Calculated properties

## ScBe3As3 (R-3, rhombohedral)
DFT-r2SCAN results
hole mass (in the ab plane): 0.23 m_e
hole mass (along c): 0.24 m_e

## BaLaAuSeS2 (Cmcm, orthorhombic)
r2SCAN+rVV10 results
hole mass (along a): 0.51 m_e
hole mass (along c): 1.3 m_e
hole mass (along b): 3.8 m_e

## C14H9F5N2O2 (P2_1, monoclinic)
r2SCAN+rVV10 results
hole mass (along a): 6.2 m_e
hole mass (along b): 40 m_e

## Ce2PoO6 (P-3m1, trigonal)
DFT-r2SCAN results
hole mass (in the ab plane): 2.8 m_e
hole mass (along c): 10 m_e

## Mg2FeSbO6 (R3, rhombohedral)
r2SCAN+U results
hole mass (in the ab plane): 5.8 m_e
hole mass (along c): 5.2 m_e

## Na2Cu(NO3)4 (P2_1/c, monoclinic)
DFT-r2SCAN results
hole mass (along c): 17 m_e
hole mass (along b): 24 m_e

## Li5Ni7O12 (C2, monoclinic)
r2SCAN+U results
hole mass (at 22° from the normal to the bc plane): 0.85 m_e
hole mass (along b): 4.6 m_e
hole mass (at 3° from [10−1]): 6.5 m_e

## CoFeO(BO3) warwickite (Pnma)
r2SCAN+U results
hole mass (along b): 3.9 m_e
hole mass (along a): 4.0 m_e
hole mass (along c): 17 m_e

## Zn2NCl (I-42d, tetragonal)
DFT-r2SCAN results
hole mass (in the ab plane): 1.1 m_e
hole mass (along c): 1.5 m_e

## NaAgZnCl4 (Imma, orthorhombic)
DFT-r2SCAN results
hole mass (along c): 1.5 m_e
hole mass (along b): 3.1 m_e
hole mass (along a): 4.5 m_e

## Rb2CeCu2Se4 (C2/m)
r2SCAN+rVV10 results
hole mass (along b): 0.47 m_e
hole mass (along a): 12 m_e

## low-temperature libethenite (Cu2(PO4)(OH))
DFT-r2SCAN results
hole mass (along c): 4.2 m_e
hole mass (along b): 8.0 m_e
hole mass (normal to the bc plane): 12 m_e

## FrTiBr3 (C2/m, monoclinic)
r2SCAN+U+rVV10 results
hole mass (along a): 7.5 m_e
hole mass (along b): 22 m_e

## Zr2ON2 (P1)
DFT-r2SCAN results
hole mass (at 12° from the normal to the ab plane): 2.0 m_e
hole mass (at 13° from [1−10]): 2.5 m_e
hole mass (at 16° from [110]): 3.6 m_e

## InGa2CrS6 (C2/c, monoclinic)
DFT-r2SCAN results
hole mass (normal to the bc plane): 0.98 m_e
hole mass (along b): 3.1 m_e
hole mass (along c): 4.8 m_e

## GaH2P3O10 (P21/c)
DFT-r2SCAN results
hole mass (along b): 19 m_e

## C14H21BrO3 (P21)
r2SCAN+rVV10 results
hole mass (along b): 5.4 m_e
hole mass (at 4° from [101]): 6.2 m_e
hole mass (at 14° from [10−1]): 15 m_e

## YTeI (Pmmn, orthorhombic)
r2SCAN+rVV10 results
hole mass (along a): 0.27 m_e
hole mass (along b): 0.59 m_e

## Ca3AlP3 (Pnma)
DFT-r2SCAN results
hole mass (along b): 0.40 m_e
hole mass (along c): 1.4 m_e
hole mass (along a): 2.0 m_e

## K5ScO4 (Pmmn, orthorhombic)
DFT-r2SCAN results
hole mass (along a): 5.5 m_e
hole mass (along c): 6.4 m_e
hole mass (along b): 13 m_e

## Dy2O2Te (I4/mmm, tetragonal)
DFT-r2SCAN results
hole mass (in the ab plane): 0.32 m_e
hole mass (along c): 5.2 m_e

## Sr3SnS4 (Pmm2, orthorhombic)
r2SCAN+rVV10 results
hole mass (along c): 0.17 m_e
hole mass (along a): 0.26 m_e
hole mass (along b): 5.6 m_e

## Na2MnTe2 (Ibam)
r2SCAN+rVV10 results
hole mass (along c): 1.5 m_e
hole mass (along b): 2.5 m_e
hole mass (along a): 6.7 m_e

## Ra2InO3Br (P4/nmm)
DFT-r2SCAN results
hole mass (in the ab plane): 0.75 m_e

## BaHgS2 (Pmc21)
r2SCAN+rVV10 results
hole mass (along a): 1.6 m_e
hole mass (along c): 1.6 m_e
hole mass (along b): 3.8 m_e

## ordered Mg0.5Hg0.5Se (Cm, monoclinic)
r2SCAN+rVV10 results
hole mass (at 2° from the normal to the ab plane): 0.45 m_e
hole mass (along b): 1.4 m_e
hole mass (at 2° from a): 2.3 m_e

## C10H10Cl4CuN2S (P-1, triclinic)
r2SCAN+rVV10 results
hole mass (at 2° from [110]): 19 m_e

## MgHgTe2 (P3m1)
r2SCAN+rVV10 results
hole mass (in the ab plane): 0.56 m_e
hole mass (along c): 2.2 m_e

## ordered Tl2Ge0.5Si0.5Se3 (P1, triclinic)
r2SCAN+rVV10 results
hole mass (at 16° from a): 0.48 m_e
hole mass (at 16° from [10−1]): 0.69 m_e
hole mass (at 14° from the normal to the ac plane): 5.4 m_e

## Cu11Mg4O15 (Pm, monoclinic)
DFT-r2SCAN results
hole mass (along b): 0.55 m_e

## La2AgInS5 (Cmc2_1, orthorhombic)
DFT-r2SCAN results
hole mass (along b): 0.65 m_e
hole mass (along a): 1.9 m_e
hole mass (along c): 2.0 m_e

## Sn3O2F2 (Pnma)
r2SCAN+rVV10 results
hole mass (along c): 1.3 m_e
hole mass (along a): 1.4 m_e
hole mass (along b): 3.9 m_e